DFT results

K<sub>3</sub>Pm<sub>2</sub>SmO<sub>6</sub> (space group C2/m, no. 12) by DFT-r2SCAN (remark: 4f levels left out) => calculated least direct gap 4.30 eV
HfSe<sub>2</sub>S (space group P2<sub>1</sub>/m, no. 11) by DFT-HSE06 => calculated least direct gap 1.55 eV, density 6.35 g/cm³, energy above competing phases 2 meV/atom
YScO<sub>2</sub>(O<sub>2</sub>) (space group Cm, no. 8) by DFT-HSE06 => calculated least direct gap 5.62 eV, calculated band gap with spin-orbit coupling 5.44 eV
YVO4 (space group P21/c) by DFT-HSE06 => calculated least direct gap 4.96 eV [measured: YVO4 (I41/amd): band gap = 3.8 eV]
2H-VS2 (space group P63/mmc) by DFT-HSE06 => calculated least direct gap 0.58 eV
AgIrF<sub>5</sub> (space group C2/c, no. 15) by DFT-HSE06 => calculated least direct gap 2.07 eV
MnGa<sub>2</sub>TeS<sub>3</sub> (space group P1, no. 1) by DFT-HSE06 => calculated least direct gap 2.93 eV, calculated band gap with spin-orbit coupling 2.89 eV
CeTl<sub>3</sub>F<sub>7</sub> (space group Cm, #8) by DFT-HSE06 => calculated least direct gap 2.94 eV, calculated band gap with spin-orbit coupling 2.79 eV, calculated least direct gap with spin-orbit coupling 2.80 eV
BaCdSiSe4 (space group Ama2) by DFT-HSE06 => calculated least direct gap 3.13 eV, density 4.69 g/cm³, energy above competing phases -13 meV/atom
Na<sub>3</sub>PaS<sub>4</sub> (space group Cmmm, no. 65) by DFT-HSE06 => calculated least direct gap 2.89 eV, calculated band gap with spin-orbit coupling 2.62 eV, calculated least direct gap with spin-orbit coupling 2.73 eV
Cs2CrCl4F2 (space group C2/m) by DFT-HSE06 => calculated least direct gap 1.94 eV
kröhnkite-type Na<sub>2</sub>Fe(SO<sub>4</sub>)<sub>2</sub>·2H<sub>2</sub>O by DFT-HSE06 => calculated least direct gap 4.32 eV
Tl5NpO6 (space group C2/m) by DFT-HSE06 => calculated least direct gap 2.10 eV, calculated band gap with spin-orbit coupling 1.92 eV, calculated least direct gap with spin-orbit coupling 1.92 eV
La2MgO4 (space group Cmce) by DFT-HSE06 => calculated least direct gap 4.85 eV, density 6.34 g/cm³, energy above competing phases 58 meV/atom
Sn<sub>2</sub>Si (space group C222<sub>1</sub>, no. 20) by DFT-HSE06 => calculated least direct gap 1.76 eV, calculated band gap with spin-orbit coupling 1.24 eV
L21 Ru<sub>2</sub>CrSn by DFT-HSE06 => calculated least direct gap 0.20 eV
KNbO2F2 (space group Pbcm) by r²SCANh => calculated least direct gap 3.82 eV, calculated band gap with spin-orbit coupling 3.78 eV, density 3.61 g/cm³, energy above competing phases 26 meV/atom
RaRu(SO<sub>4</sub>)<sub>2</sub> (space group P-3, no. 147) by DFT-HSE06 => calculated least direct gap 4.06 eV, calculated band gap with spin-orbit coupling 3.97 eV, density 5.12 g/cm³, energy above competing phases 45 meV/atom
MgHfCl<sub>6</sub> (space group P-31c, no. 163) by r²SCAN+rVV10 => calculated least direct gap 4.57 eV, calculated band gap with spin-orbit coupling 4.43 eV
LiAgPa2O6 (space group R3) by DFT-r2SCAN => calculated least direct gap 3.09 eV, calculated band gap with spin-orbit coupling 2.64 eV
RbLiPaS<sub>3</sub> (space group P2<sub>1</sub>/m, no. 11) by r²SCAN+rVV10 => calculated least direct gap 0.68 eV, calculated band gap with spin-orbit coupling 0.50 eV
Fe2Ti3Nb(PO4)6 (space group P1) by DFT-HSE06 => calculated least direct gap 1.48 eV
LiMgBN<sub>2</sub> (space group I-4m2, no. 119) by DFT-HSE06 => calculated least direct gap 4.72 eV
SnP2O7 (space group P21/c) by DFT-HSE06 => calculated least direct gap 6.30 eV, calculated band gap with spin-orbit coupling 6.25 eV, calculated least direct gap with spin-orbit coupling 6.30 eV